Computed values

Y2PtGa (space group P4/mmm) by DFT (r2SCAN) -> density of states at the Fermi level with spin-orbit coupling 0.41 per eV per atom
NH4Be2(BO3)F2 (space group R3) by r2SCAN+rVV10 -> convex hull distance ΔE_hull 0.0 meV atom⁻¹, E_coh 5.05 eV/atom, density 2.06 g/cm^3
(100) TaNbIn surface (space group I4mm), 5.2 Å thin film by DFT (r2SCAN) -> surface energy 2.2 J m-2
Ba2YMnTe5 (space group Cmc2_1) by r2SCAN+rVV10 -> NN Mn–Te separation 2.62 angstrom, NN Y–Te separation 2.99 angstrom, NN Ba–Te separation 3.44 angstrom
Ag2ScInS4 (space group I-4) by DFT (r2SCAN) -> NN Sc–S separation 2.45 angstrom, NN In–S separation 2.47 angstrom, NN Ag–S separation 2.56 angstrom
BaYAuTeSe2 (space group Cmcm) by r2SCAN+rVV10 -> CBM effective mass 0.81 m_e
LaYO3(100)/RuAl(110) stack by r2SCAN+rVV10 (remark: an idealized interface; this method failed its lab check) -> reciprocal of the frozen-ion interface capacitance per unit area -1.3 m²/F, clamped-ion EOT penalty -0.4 angstrom
LaPdSbO6 (space group P-31c) by DFT (r2SCAN) -> CBM effective mass 3.20 m_e
K3AuS2 (space group R-3c) by r2SCAN+rVV10 -> K 3p PDOS per atom integrated over occupied states 6.0, barycentre of the filled part of the K 3p band referenced to the valence band edge E_v -13.25 eV, Au 5d PDOS per atom integrated over occupied states 9.7, barycentre of the filled part of the Au 5d band referenced to the valence band edge E_v -3.11 eV, S 3p PDOS per atom integrated over occupied states 5.2, barycentre of the filled part of the S 3p band referenced to the valence band edge E_v -1.23 eV
Ca2Au3Si (space group Cm) by DFT (r2SCAN) -> reflectance at a wavelength of 450 nm 55 %, reflectance at a wavelength of 550 nm 55 %, reflectance at a wavelength of 633 nm 55 %, reflectance at a wavelength of 650 nm 55 %
La3Ga4Ge (space group I4/mcm) by DFT (r2SCAN) -> distance between nearest gallium atoms 2.60 angstrom, NN La–Ge separation 2.93 angstrom
(001) NbCoGe surface (space group Pnma), 14.2 Å thin film by r2SCAN+rVV10+SOC -> calculated E_g 0.0 eV
KBr2F8 (space group C2/m) by r2SCAN+rVV10 -> CBM effective mass 5.50 m_e
In2TaNbO8 (space group P2) by DFT-PBEsol -> static k value 19
Cs6WP4 (space group P6_3mc) by r2SCAN+rVV10 -> electron effective mass in the ab plane 4.4 m_e, c-axis electron effective mass 2.7 m_e
HFeO2 (space group P1) by r2SCAN+rVV10 -> maximum spin magnetic moment on a single atom 3.945 μB [measured: HFeO2 (α (goethite), Pnma): ordered moment = 4 μB (for Fe)]
CH3NH3F (space group R3m) by r2SCAN+rVV10 -> convex hull distance ΔE_hull 72 meV atom⁻¹, E_coh 3.69 eV/atom, density 1.16 g/cm^3
C4H6I2S3 (space group P2_1/c) by r2SCAN+rVV10 -> NN C–H separation 1.09 angstrom, NN C–S separation 1.69 angstrom, NN S–I separation 2.69 angstrom, distance between nearest iodine atoms 2.88 angstrom
CaGaO(BO3) (space group Ccc2), Si on Ga's site, in the growth that favours it most by r2SCAN with HSE06 band edges -> energy of formation for net charge +1 with the electron chemical potential at the VBM -3.42 eV, energy of formation for net charge 0 with the electron chemical potential at the VBM 1.76 eV, energy of formation for net charge -1 with the electron chemical potential at the VBM 7.18 eV
NaCdMnCl5 (space group C2/c) by r2SCAN+U+rVV10 -> electron DOS mass m_de 0.50 m_e, N_c at room temperature 9e+18 cm⁻³, splitting between the lowest CB and the next like-spin CB 0.57 eV, hole eff. mass 6.3 m_e, DOS effective mass m*_DOS (holes) 8.1 m_e, 300 K effective density of valence-band states N_V 5.8e+20 cm⁻³
TaMoCo5Ru (space group P4/mmm) by DFT-PBEsol -> V/N 12 Å3/atom
Na3CePu3S8 (space group R-3m) by r2SCAN+rVV10 -> Ce 5d PDOS per atom integrated over occupied states 2.1, Ce 4f PDOS per atom integrated over occupied states 1.0, barycentre of the filled part of the Ce 4f band referenced to the valence band edge E_v -1.51 eV, Pu 6d PDOS per atom integrated over occupied states 2.0, Pu 5f PDOS per atom integrated over occupied states 5.3, barycentre of the filled part of the Pu 5f band referenced to the valence band edge E_v -0.64 eV
cubic Y2O3 (space group Ia-3), silicon incorporated on the yttrium sublattice next to a vacancy on the yttrium sublattice by hybrid DFT (HSE06) (remark: the host may rearrange around Si_Y–v_Y(0)) -> pairing energy for neutral pair from neutral constituents (isolated defects minus complex) 4.48 eV
SnCdHg2Se4 (space group I-42m) by WC (remark: doubtful: it includes the strain energy of another functional's geometry) -> excess enthalpy over a mechanical mixture of I-42m SnHg3Se4 and I-42m SnCd3Se4 2.077 meV atom⁻¹